When Hf4ZrC5 (space group Immm) is calculated with PBEsol, the unit-cell volume is 246.7 Å³ and the number of formula units Z is 2.
When Sc3RuC4 (space group Immm) is calculated with r2SCAN, the unit-cell volume is 184.0 Å³ and the number of formula units Z is 2.
We ran r2SCAN on ordered Mg0.2Cd0.8Se (space group I-4) and found that its unit-cell volume (20 atoms) is 565.9 Å³.
When ordered Hf0.5Zr0.5N (space group P4mm) is calculated with PET-MAD-S 1.6 (machine-learned potential), the unit-cell volume (12 atoms) is 142.8 Å³ and the volume per atom is 11.90 Å³.
When Mg2SiO4 (space group P-3m1) is calculated with MACE-MPA-0 (machine-learned potential), the unit-cell volume (14 atoms) is 151.5 Å³.
We ran optB88-vdW on YAuCu (space group I4mm) and found that its unit-cell volume is 116.0 Å³, its number of formula units Z is 2 and its volume per atom is 19.34 Å³.
When VCr4Ga2Ge2C3 (space group R3m) is calculated with LDA, the unit-cell volume (hexagonal axes) is 407.5 Å³ and the number of formula units Z is 3.
We ran PBEsol on Sr2ScIn3O8 (space group R-3m) and found that its unit-cell volume (hexagonal axes, 42 atoms) is 622.5 Å³ and its volume per atom is 14.82 Å³.
We ran PBEsol on Mg2Cd2SSe3 (space group P3m1) and found that its unit-cell volume is 209.9 Å³ and its number of atoms in the cell is 8.
We ran PBE+U on perovskite TmNiO3 (space group Pnma) and found that its unit-cell volume (Z = 4) is 213.4 Å³.
When La2YCuO6 (space group P2/m) is calculated with PBEsol, the unit-cell volume (Z = 1) is 138.1 Å³ and the volume per atom is 13.81 Å³.
When Cs2MnVBr6 (space group Fm-3m) is calculated with r2SCAN+U+rVV10, the unit-cell volume (Z = 4) is 1221 Å³.
We ran mBEEF on InAlP2 (space group P3m1) and found that its unit-cell volume is 91.81 Å³ and its number of formula units Z is 1.
We ran PBE on antiperovskite Sc3InC (space group Pm-3m) and found that its unit-cell volume (5 atoms) is 94.38 Å³.
When HfTi2S6 (space group P-31m) is calculated with LDA, the unit-cell volume is 165.6 Å³ and the number of formula units Z is 1.
When ordered Zr0.5Hf0.5Si (space group Pmn2_1) is calculated with PET-MAD-S 1.6 (machine-learned potential), the unit-cell volume is 138.5 Å³ and the number of atoms in the cell is 8.